## Ta2TiCo9 (space group P-3m1, No. 164)
HSE06 results
conventional cell volume: 136.3 Å³
number of formula units Z: 1

## Mg2CdS3 (space group P-3m1, No. 164)
r2SCAN+rVV10 results
conventional cell volume: 110.3 Å³
number of atoms in the cell: 6

## Cs2RbCeF6 (space group P21/c)
r2SCAN+U results
cell volume V: 474.0 Å³
number of atoms in the cell: 20

## Sc2GaAlSe6 (space group Cm, No. 8)
r²SCAN results
conventional cell volume: 471.5 Å³
number of atoms in the cell: 20

## PtAg3 (space group Pm-3m, No. 221)
r2SCAN+rVV10 results
cell volume V: 65.78 Å³
number of atoms in the cell: 4
volume per atom: 16.44 Å³

## Hg2Mg3S4Se (space group R3m, No. 160)
GGA-PBEsol results
volume of the unit cell (hexagonal axes, 30 atoms): 731.6 Å³

## SnSi2N4 (space group Pm, No. 6)
GGA-PBEsol results
cell volume V: 170.6 Å³
number of formula units Z: 2

## D03 Fe3Ge
MS2 results
remark: doubtful: the cells may be in different spin or electronic states, so their differences needn't come from the stated change
cell volume (Z = 4): 182.1 Å³

## In7Se2S6 (space group Fm-3m, No. 225)
r²SCAN results
cell volume (60 atoms): 1418 Å³

## Pd2SiGe (space group P21, No. 4)
GGA-PBEsol results
remark: doubtful: it relaxed to a cell whose proportions differ from the given one's by over 8%
cell volume V: 119.5 Å³
number of atoms in the cell: 8
volume per atom: 14.93 Å³

## cubic SrZrO3
rSCAN results
unit cell volume: 71.19 Å³
number of formula units Z: 1

## Ca2GeICl4 (space group P-3m1)
r2SCAN+rVV10 results
unit cell volume (Z = 2): 467.7 Å³
volume per atom: 29.23 Å³